{"formula": "Ni₂Fe", "sg": "No. 10", "case": "+5.4% shear strain between [010] and [001]", "xc": "DFT (PBEsol)", "calculated electronic band gap [eV]": 0.00}